Computed values

tetragonal YC2 [I4/mmm]; r²SCAN, quasi-harmonic to first order, at constant pressure, with the electrons' part, if any; C<sub>P</sub> (r²SCAN, T = 300 K): 57.0 J/(mol K)
SmMg2Si2 [P4/mmm]; r²SCAN, quasi-harmonic to first order, at constant pressure, with the electrons' part, if any; C<sub>P</sub> (r²SCAN, T = 300 K): 115.5 J/(mol K)
Ca3Si2O7 [P21/c]; r²SCAN, quasi-harmonic to first order, at constant pressure, with the electrons' part, if any; C<sub>P</sub> (r²SCAN, T = 300 K): 215 J/(mol K) [experimental value: heat capacity = 51.24 cal/(mol K) (298 K)]
Ba2Zn2Sb3 [C2/m]; r²SCAN+rVV10, quasi-harmonic to first order, at constant pressure, with the electrons' part, if any; C<sub>P</sub> (r²SCAN, T = 300 K): 174.3 J/(mol K)
α-NaAlO<sub>2</sub>; r²SCAN, quasi-harmonic to first order, at constant pressure, with the electrons' part, if any; C<sub>P</sub> (r²SCAN, T = 300 K): 73.2 J/(mol K) [experimental value: NaAlO2 (Pna21): heat capacity = 73.5 J/(mol K) (298 K)]
CaPtO<sub>3</sub> [R-3]; r²SCAN, quasi-harmonic to first order, at constant pressure, with the electrons' part, if any; C<sub>P</sub> (r²SCAN, T = 300 K): 96.0 J/(mol K)
Rh<sub>4</sub>InAs<sub>3</sub> [Imm2]; r²SCAN, quasi-harmonic to first order, at constant pressure, with the electrons' part, if any; C<sub>P</sub> (r²SCAN, T = 300 K): 193.6 J/(mol K)
WCoB [Pnma]; r²SCAN, quasi-harmonic to first order, at constant pressure, with the electrons' part, if any; C<sub>P</sub> (r²SCAN, T = 300 K): 61.2 J/(mol K)
Sc<sub>2</sub>BiTe [Pbcm]; r²SCAN+rVV10, quasi-harmonic to first order, at constant pressure, with the electrons' part, if any; C<sub>P</sub> (r²SCAN, T = 300 K): 98.4 J/(mol K)
TiVN<sub>2</sub> [I4<sub>1</sub>/amd]; r²SCAN, quasi-harmonic to first order, at constant pressure, with the electrons' part, if any; C<sub>P</sub> (r²SCAN, T = 300 K): 75.6 J/(mol K)
Zr6GaC4 [Cmcm]; r²SCAN, quasi-harmonic to first order, at constant pressure, with the electrons' part, if any; C<sub>P</sub> (r²SCAN, T = 300 K): 228 J/(mol K)
V<sub>2</sub>CrMnSi [R3m]; r²SCAN, quasi-harmonic to first order, at constant pressure, with the electrons' part, if any; C<sub>P</sub> (r²SCAN, T = 300 K): 110.0 J/(mol K)
CaYBiSe<sub>4</sub> [P2/m]; r²SCAN, quasi-harmonic to first order, at constant pressure, with the electrons' part, if any; C<sub>P</sub> (r²SCAN, T = 300 K): 170.8 J/(mol K)
Nb<sub>5</sub>CuSn<sub>3</sub> [P6<sub>3</sub>/mcm]; r²SCAN, quasi-harmonic to first order, at constant pressure, with the electrons' part, if any; C<sub>P</sub> (r²SCAN, T = 300 K): 218.7 J/(mol K)
Ti<sub>2</sub>Al<sub>4</sub>C<sub>5</sub> [R-3m]; r²SCAN, quasi-harmonic to first order, at constant pressure, with the electrons' part, if any; C<sub>P</sub> (r²SCAN, T = 300 K): 191 J/(mol K)
delta-NiIn [Pm-3m]; r²SCAN, quasi-harmonic to first order, at constant pressure, with the electrons' part, if any; C<sub>P</sub> (r²SCAN, T = 300 K): 51.0 J/(mol K)
Co13Ni16 [I-43m]; r²SCAN, quasi-harmonic to first order, at constant pressure, with the electrons' part, if any; C<sub>P</sub> (r²SCAN, T = 300 K): 696 J/(mol K)
Mn<sub>3</sub>Co<sub>8</sub>Si<sub>5</sub> [Pm-3m]; r²SCAN, quasi-harmonic to first order, at constant pressure, with the electrons' part, if any; C<sub>P</sub> (r²SCAN, T = 300 K): 355 J/(mol K)
TcMn<sub>3</sub>Si<sub>4</sub> [R3]; r²SCAN, quasi-harmonic to first order, at constant pressure, with the electrons' part, if any; C<sub>P</sub> (r²SCAN, T = 300 K): 178.4 J/(mol K)
X2-Sc<sub>2</sub>SiO<sub>5</sub> [C2/c]; r²SCAN, quasi-harmonic to first order, at constant pressure, with the electrons' part, if any; C<sub>P</sub> (r²SCAN, T = 300 K): 139.2 J/(mol K)
Al2Ge2O7 [C2/c]; r²SCAN, quasi-harmonic to first order, at constant pressure, with the electrons' part, if any; C<sub>P</sub> (r²SCAN, T = 300 K): 185 J/(mol K)
NaBiSe<sub>2</sub> [Fd-3m]; r²SCAN+rVV10, quasi-harmonic to first order, at constant pressure, with the electrons' part, if any; C<sub>P</sub> (r²SCAN, T = 300 K): 100.0 J/(mol K)
sulvanite Cu<sub>3</sub>NbSe<sub>4</sub>; r²SCAN, quasi-harmonic to first order, at constant pressure, with the electrons' part, if any; C<sub>P</sub> (r²SCAN, T = 300 K): 190.4 J/(mol K)
SrTe<sub>3</sub>O<sub>8</sub> [C2/c]; r²SCAN, quasi-harmonic to first order, at constant pressure, with the electrons' part, if any; C<sub>P</sub> (r²SCAN, T = 300 K): 232 J/(mol K)
cubic AlP; r²SCAN, quasi-harmonic to first order, at constant pressure, with the electrons' part, if any; C<sub>P</sub> (r²SCAN, T = 300 K): 41.0 J/(mol K) [experimental value: heat capacity = 42.2 J/(mol K) (zincblende)]
ScWMo2 [P4/nmm]; r²SCAN, quasi-harmonic to first order, at constant pressure, with the electrons' part, if any; C<sub>P</sub> (r²SCAN, T = 300 K): 94.8 J/(mol K)
ScMg<sub>2</sub>Al [Pmmm]; r²SCAN, quasi-harmonic to first order, at constant pressure, with the electrons' part, if any; C<sub>P</sub> (r²SCAN, T = 300 K): 94.8 J/(mol K)
Sr<sub>6</sub>ZrO<sub>8</sub> [Fm-3m]; r²SCAN, quasi-harmonic to first order, at constant pressure, with the electrons' part, if any; C<sub>P</sub> (r²SCAN, T = 300 K): 328 J/(mol K)
PtGa<sub>2</sub>O<sub>5</sub> [C2/m]; r²SCAN, quasi-harmonic to first order, at constant pressure, with the electrons' part, if any; C<sub>P</sub> (r²SCAN, T = 300 K): 144.8 J/(mol K)
aragonite-type NdBO<sub>3</sub>; r²SCAN, quasi-harmonic to first order, at constant pressure, with the electrons' part, if any; C<sub>P</sub> (r²SCAN, T = 300 K): 84.5 J/(mol K)
zinc-blende CdTe; r²SCAN+rVV10, quasi-harmonic to first order, at constant pressure, with the electrons' part, if any; C<sub>P</sub> (r²SCAN, T = 300 K): 48.8 J/(mol K) [experimental value: heat capacity = 50.4 J/(mol K) (300 K)]
EuCuIn4 [Cmcm]; r²SCAN, quasi-harmonic to first order, at constant pressure, with the electrons' part, if any; C<sub>P</sub> (r²SCAN, T = 300 K): 153.6 J/(mol K)